DFT results

formula, space group, system, theory, remark, result, expt.
Janus SnSeS, P3m1, interstitial Se, r2SCAN+rVV10 with HSE06 band edges, further charges may be stable, free-to-bound emission linewidth at 300 K (electron capture in charge state +3) 0.26 eV, -
antiperovskite Sr3SnO, Pm-3m, -, HSE06+SOC, -, intrinsic Seebeck coefficient at 300 K with DOS scattering 38 μV/K; intrinsic Seebeck coefficient at 600 K with DOS scattering 27 μV/K; intrinsic Seebeck coefficient at 900 K with DOS scattering 24 μV/K, -
Dy3NTe3, P2_1/c, -, r2SCAN+rVV10, -, electron band mass 1.10 m_0, -
scheelite-type BiF4Li, -, p-type transport, r2SCAN+SOC, -, thermopower S with 1e+18 carriers/cm³ at 300 K 687 μV/K; thermopower S with 1e+19 carriers/cm³ at 300 K 489 μV/K; thermopower S with 1e+20 carriers/cm³ at 300 K 292 μV/K; thermopower S with 1e+21 carriers/cm³ at 300 K 109 μV/K, -
FeSi-type RuSi, P2_13, "biaxial ε_∥ = +2.25%, (001) plane", HSE06 hybrid DFT, -, calculated density 8.156 g/cm3; mean NN distance 2.374 angstrom; shortest bond length from Ru to its first coordination sphere 2.374 angstrom; first-shell Ru bond distance (max.) 2.908 angstrom; strain component in the direction normal to (001) -2.109 %, "unstrained RuSi (cubic, T^4, P213): density 8.3 g/cm³"
Ge4Ir3Y2Zn, P-4m2, -, r2SCAN meta-GGA, -, plasma frequency 4.21 eV; rms Fermi velocity ⟨v_F²⟩^(1/2) 5.11 ×10⁵ m/s; ρλ 15.1 ×10⁻¹⁶ Ω m²; minimum plasma frequency 2.43 eV; highest plasma frequency ω_p in any direction 4.86 eV; figure of merit ρλ along the optimal transport axis 11.4 ×10⁻¹⁶ Ω m², -
Tl2PdAs4Se6S2, P-1, (012) surface, r2SCAN+rVV10, -, surface energy 0.2 J m⁻², -
C4H10Cl2CuN2O4, C2/c, -, r2SCAN+rVV10, -, ΔE_hull 123 meV atom⁻¹; E_coh per atom 4.22 eV/atom; calculated density 2.10 g/cm3, -